DFT results

Calculations on Hf5Pb3 (space group P63/mcm, No. 193) with r²SCAN yield a cell volume (16 atoms) of 363.2 Å³. Calculations on CaYRh2As2 (space group P-3m1) with r²SCAN yield a volume of the unit cell (Z = 1) of 122.5 Å³. Calculations on Ca4CCl4 (space group I4/mmm, No. 139) with GGA-PBEsol yield a cell volume V (18 atoms) of 380.2 Å³ and a volume per atom of 21.12 Å³. With GGA-PBEsol, we obtain for Sr2SnCl8 (space group C2/m) a conventional cell volume of 606.9 Å³ and a number of formula units Z of 2. Calculations on Zr4CN2 (space group I4/mmm, No. 139) with HSE yield a volume of the unit cell of 196.1 Å³ and a number of formula units Z of 2. Calculations on Cs4NaInSn3 (space group Cc, No. 9) with r²SCAN yield a unit-cell volume of 1690 Å³, a number of atoms in the cell of 36 and a volume per atom of 46.95 Å³. Calculations on C13H22N2O2 (space group P-1, No. 2) with r2SCAN+rVV10 yield a conventional cell volume (78 atoms) of 604.5 Å³. With r²SCAN, we obtain for BaNiPuS3 (space group Cmcm, No. 63) a unit cell volume (Z = 4) of 549.1 Å³ and a volume per atom of 22.88 Å³. Calculations on ScNbB2 (space group Amm2) with r2SCAN+D3(BJ) yield a volume of the unit cell of 96.53 Å³ and a number of formula units Z of 2. With r²SCAN, we obtain for V5Ni (space group P63/mmc) a unit cell volume of 157.0 Å³ and a number of atoms in the cell of 12. Calculations on Ni2Si (space group P-62m, No. 189) with GGA-PBEsol yield a unit cell volume (Z = 3) of 96.16 Å³. With r²SCAN, we obtain for Ni3RhAs4Se4 (space group P1) a volume of the unit cell (12 atoms) of 205.3 Å³. Calculations on CsTl2NbTe4 (space group I-42m) with HSE yield a unit-cell volume of 659.8 Å³, a number of formula units Z of 2 and a volume per atom of 41.24 Å³. With MACE-MPA-0+D3(BJ) (machine-learned potential), we obtain for PbSiO3 (space group Cmcm, No. 63) a volume of the conventional unit cell of 227.7 Å³, a number of atoms in the cell of 20 and a volume per atom of 11.38 Å³. With GGA-PBEsol, we obtain for LiLaTe2 (space group R-3m, No. 166) a volume of the conventional unit cell (hexagonal axes, 12 atoms) of 363.6 Å³. Calculations on TiSiC2 (space group Pmm2) with rev-vdW-DF2 yield a volume of the unit cell (Z = 1) of 45.06 Å³.